DFT results

Co8Si [I4/mmm] / r2SCAN meta-GGA / unit cell volume (18 atoms) 195.1 Å³ / volume per atom 10.84 Å³
InK2H5 [P4/mmm, tetragonal] / vdW-DF3-opt1 / unit cell volume 135.7 Å³ / number of atoms in the cell 8
HfGeO4 [I4_1/amd, tetragonal] / r2SCAN meta-GGA / unit cell volume 278.4 Å³ / number of formula units Z 4
Sr2HfZrO6 [P4/mbm] / DFT (PBEsol) / unit cell volume (20 atoms) 271.8 Å³ / volume per atom 13.59 Å³
Al5Ga4Zn [Pmmm, orthorhombic] / r2SCAN meta-GGA / unit cell volume 162.7 Å³ / number of formula units Z 1 / volume per atom 16.27 Å³
Zn5Hg2S7 [I-4m2, tetragonal] / HSE06 hybrid DFT / unit cell volume 603.3 Å³ / number of formula units Z 2
Sn2In4TeS [I-4, tetragonal] / PET-MAD-S 1.6 (machine-learned potential) / unit cell volume 536.4 Å³ / number of formula units Z 2
GaAl2ZnTi2 [P2/m, monoclinic] / HSE12s / unit cell volume (6 atoms) 92.92 Å³
AlCu2Ir [F-43m, cubic] / LAK / unit cell volume (Z = 4) 210.5 Å³
löllingite (FeAs2) / DFT (PBE) / unit cell volume 91.79 Å³ / number of atoms in the cell 6
InHg2KSe4 [I222, orthorhombic] / PET-OMat-S+D3(BJ) (machine-learned potential) / unit cell volume (16 atoms) 482.8 Å³
CdRbCl2Br [P4/mmm, tetragonal] / DFT (PBEsol) / unit cell volume (5 atoms) 146.4 Å³
MoSeS [P6_3mc, hexagonal] / HSE06+D3 / unit cell volume 106.0 Å³ / number of formula units Z 2 / volume per atom 17.66 Å³
YVO3 [Pnma] / r2SCAN+rVV10 / unit cell volume 222.6 Å³ / number of atoms in the cell 20 / volume per atom 11.13 Å³
NiFeB2 [Pmc2_1, orthorhombic] / SevenNet-0 (machine-learned potential) / unit cell volume (8 atoms) 63.09 Å³
NiFeP [P4/nmm, tetragonal] / SevenNet-l3i5 (machine-learned potential) / unit cell volume (Z = 2) 65.10 Å³